| formula | space group | case | functional | result |
|---|---|---|---|---|
| chalcopyrite magnesium germanium arsenide | - | Sb atom occupying a Ge lattice site | DD-RSH-CAM | PL FWHM (300 K, hole capture, initial charge 0) 0.30 eV |
| Ba4InI2Br | P2/m | - | r²SCAN+rVV10 | 400–700 nm absorption cross section per volume of a sphere in water in the small-particle limit 25 μm²/μm³; 700–1350 nm absorption cross section per volume of a sphere in water in the small-particle limit 16 μm²/μm³ |
| YHSeS | Pm | - | optB88-vdW | electron effective mass m* 1.14 m0 |
| LaYPdAg | F-43m | - | r2SCAN meta-GGA | ε_2 at 0.5 eV excluding the intraband (Drude) term 80; ε_2 at 0.75 eV excluding the intraband (Drude) term 26; ε_2 at 1 eV excluding the intraband (Drude) term 17; ε_2 at 1.25 eV excluding the intraband (Drude) term 12; ε_2 at 1.5 eV excluding the intraband (Drude) term 7.3; ε_2 at 2 eV excluding the intraband (Drude) term 12 |
| Ba5Sr2Ta3O15 | I4 | - | r2SCAN meta-GGA | Ba 5p orbital occupancy per atom 5.9; centre of gravity of the occupied Ba 5p states with respect to the Fermi energy -10.54 eV; Ta 5d orbital occupancy per atom 2.4; centre of gravity of the occupied Ta 5d states with respect to the Fermi energy -2.99 eV; O 2p orbital occupancy per atom 5.1; centre of gravity of the occupied O 2p states with respect to the Fermi energy -1.60 eV |
| Ca2N2I | C2/c | - | r2SCAN meta-GGA | N 2p orbital occupancy per atom 4.0; band center ε_2p − E_VBM of occupied N states -4.61 eV; I 5p orbital occupancy per atom 5.7; band center ε_5p − E_VBM of occupied I states -4.28 eV |
| KTaMoO6 | Cc | - | HSE06 hybrid DFT | ΔH_f -2.40 eV per atom |
| Ba2LaAg5S6 | C2/m | - | r²SCAN shifted to the HSE06 gap | calculated absorption onset energy minus bandgap 0.22 eV; absorption threshold for vertical transitions at α = 10 μm⁻¹ 3.20 eV; α at 589 nm (direct transitions only) 0.00 per μm; photovoltaic efficiency limit of a 0.5 μm film from direct optical transitions 10.9 % |
| LiBe2PH2 | P21/m | - | r2SCAN meta-GGA | ΔH_f -0.38 eV per atom |
| Sc2Zr2Ir3 | R-3m | - | r2SCAN meta-GGA | average interband dielectric loss factor ε″ over the 800–2500 nm band 13 |
| Zr3S2Se4 | R3 | +2% uniaxial strain along [0001] | rVV10 | strain energy 1.162 meV/atom; uniaxial tensile stress (negative in compression) 0.707 GPa |
| C17H12O3S | P21 | - | r²SCAN+rVV10 | calculated direct gap E_g^dir 1.22 eV |
| Zr6VTe2 | P-62m | - | r2SCAN meta-GGA | magnitude of the V spin magnetic moment with spin-orbit coupling 1.45 μB |
| Y4ScS7 | Cm | - | r2SCAN meta-GGA | free-carrier plasma frequency 2.07 eV; Fermi velocity v_F (rms) 5.57 ×10⁵ m/s; bulk resistivity × electron mean free path 64.7 ×10⁻¹⁶ Ω m²; smallest intraband plasma frequency 0.80 eV; ω_p,max 3.17 eV; ρλ along the most favorable axis 28.5 ×10⁻¹⁶ Ω m² |
| bismuth magnesium titanate | P1 | - | r2SCAN meta-GGA | bulk elastic modulus 60 GPa |
| Sr3Ir4Sn13 | Pm-3n | - | r2SCAN meta-GGA | mean Sr Bader volume 18.4 Å^3; mean Ir Bader volume 24.8 Å^3; mean Sn Bader volume 25.1 Å^3 |